Simulation summary

formula	symmetry	case	method	result
rhombohedral Lu2AsBi	R-3m	(0001) in-plane biaxial strain of -1.2%	hybrid DFT (HSE06)	softest optical mode frequency at q = 0 (negative if unstable) 85.53 cm⁻¹
LiNbO3-type zinc metastannate	-	+2.25% strain along the [0001] axis, no transverse cell relaxation	DFT-PBEsol	softest optical mode frequency at q = 0 (negative if unstable) 99.61 cm⁻¹
tetragonal CuSc2La	P4mm	-	DFT-PBEsol	softest optical mode frequency at q = 0 (negative if unstable) 77.70 cm⁻¹
tetragonal GaPdBa	P4/nmm	-	MACE-MPA-0 (machine-learned potential)	softest optical mode frequency at q = 0 (negative if unstable) 40.54 cm⁻¹
MnFe5	Amm2	-	PET-OMat-S (machine-learned potential)	softest optical mode frequency at q = 0 (negative if unstable) 151.2 cm⁻¹
CsLiZnSe2	I-4m2	-	PET-OMat-S (machine-learned potential)	softest optical mode frequency at q = 0 (negative if unstable) 48.15 cm⁻¹
In7As6Sb	R3m	-	DFT (r2SCAN)	softest optical mode frequency at q = 0 (negative if unstable) 23.75 cm⁻¹; Tr(κ_L)/3 at room temperature 13.53 W m-1 K-1; phonon thermal conductivity κ_ph in the plane normal to c at room temperature 14.37 W m-1 K-1; lattice thermal conductivity κ_L along c at room temperature 11.87 W m-1 K-1; orientation-averaged phonon thermal conductivity at room temperature for isotopically pure material 13.57 W m-1 K-1
tetragonal Rh2WMg	P4/mmm	-	PET-OMat-S (machine-learned potential)	softest optical mode frequency at q = 0 (negative if unstable) 133.5 cm⁻¹
tetragonal ReRbCsO4	I-4	-	DFT-PBEsol	softest optical mode frequency at q = 0 (negative if unstable) 40.18 cm⁻¹
orthorhombic PbGe	Imm2	-	DFT-PBEsol	softest optical mode frequency at q = 0 (negative if unstable) 11.09 cm⁻¹
trigonal GaSiCN	P3m1	with the lattice vectors of AlSiCN	DFT-PBEsol	softest optical mode frequency at q = 0 (negative if unstable) 192.5 cm⁻¹; ⟨ε_∞⟩ 6.202; static refractive index n(0) averaged over directions 2.490; double refraction (n_e − n_o) 0.040
rhombohedral Cu5S4Te	R3m	-	MACE-MPA-0 (machine-learned potential)	softest optical mode frequency at q = 0 (negative if unstable) 31.76 cm⁻¹
rhombohedral Sc2CF2	R-3m	-	PET-MAD-S 1.6+D3(BJ) (machine-learned potential)	softest optical mode frequency at q = 0 (negative if unstable) 175.5 cm⁻¹
rhombohedral Rh3Ca2Sb	R-3m	-	hybrid DFT (HSE06)	softest optical mode frequency at q = 0 (negative if unstable) 86.04 cm⁻¹
hexagonal Cs3AsO4 (cesium arsenate)	P63	-	SevenNet-0 (machine-learned potential)	softest optical mode frequency at q = 0 (negative if unstable) 34.40 cm⁻¹
triclinic OsSi4As4	P1	-	DFT-PBEsol	softest optical mode frequency at q = 0 (negative if unstable) 130.4 cm⁻¹; ⟨ε_∞⟩ 16.70; static refractive index n(0) averaged over directions 4.087